Simulation summary

Mg14ZnFeO16 in P4/mmm was studied in r2SCAN+U, where its electron density-of-states effective mass equals 0.41 m0, its effective conduction band density of states (300 K) equals 6.6e+18 cm^-3, its gap to the next-higher conduction band in the same spin channel equals 0.13 eV, its hole DOS effective mass equals 22 m0, its effective DOS N_v (T = 300 K) equals 2.5e+21 cm^-3 and its separation of the two highest valence bands in the VBM spin channel equals 0.88 eV. monoclinic NbS3 in P21/m was studied in r2SCAN+rVV10, where its S–S nearest-neighbor distance equals 2.33 Å and its d_NN(Nb–S) equals 2.51 Å. Within r2SCAN+rVV10, C2/m TaSb2(10-1) on Fm-3m Rb2O(100) (remark: this method failed a lab check: work of separation) is found to have a work of separation of 0.598 J/m². A v_{Gd}⁰ center in hexagonal InGdO3 (2a site (0, 0, 0), Gd-rich conditions) was studied in r2SCAN, where its ΔE_f equals 13.99 eV. Within r2SCAN, FeCaSi2O6 hedenbergite (alternating spin-up and spin-down (001) planes) is found to have a calculated energy band gap of 1.18 eV. Within r2SCAN with HSE06 band edges, a P_{Ge} center in chalcopyrite ZnGeP2 in I-42d is found to have a zero-phonon line for hole capture in charge state 0 of 1.49 eV, an E_rel (h⁺ capture at q = 0) of 0.32 eV, a ⟨ħω⟩ (h⁺ capture, initial q = 0) of 32 meV, a HR factor S, lower limit (h⁺ capture, charge state 0) of 10.2, a classical barrier for nonradiative hole capture in charge state 0 of 1.07 eV and a PL band maximum ħω_max for radiative capture of a VBM hole in charge state 0 of 1.17 eV. Within PBEsol+U, Ca4RuO6 in R-3c is found to have an electronic dielectric constant of 5.07, an ε_0 − ε_∞ of 12.2, a refractive index of 2.25, a birefringence δ of 0.029, a sub-bandgap reflectance of 0.148 and an electronic polarizability α_e of 18.9 Å³ per formula unit. CAsF5N2OTe2 in P21/c was studied in LDA (remark: doubtful: it includes the strain energy of another functional's geometry), where its ΔE_f equals -1.14 eV per atom. An Ag_{Mg} center in monoclinic InMg2AgSe4 in Cm (Wyckoff site 2a, x = 0.23, y = 0, z = 0.58) was studied in r2SCAN+rVV10 with HSE06 band edges (remark: further charges may be stable), where its E(1-/0) - E_VBM equals 0.39 eV and its E_CBM - E(1-/0) equals 0.77 eV. Within r2SCAN, monoclinic UFe2Rb2S4 in C2/m is found to have an on-site magnetic moment m_Fe of 3.02 μ_B and an on-site magnetic moment m_U of -2.24 μ_B. hexagonal Pd3Mg in P63/mmc was studied in PBEsol, where its K_0 equals 149 GPa. O vacancy in Bi2Ti4O11 in C2/c (site 8f at 0.18 0.26 0.72, in the growth that favours it most) was studied in r2SCAN with HSE06 band edges (remark: further charges may be stable), where its formation energy ΔE_f with the Fermi level at the center of the bandgap equals -0.26 eV.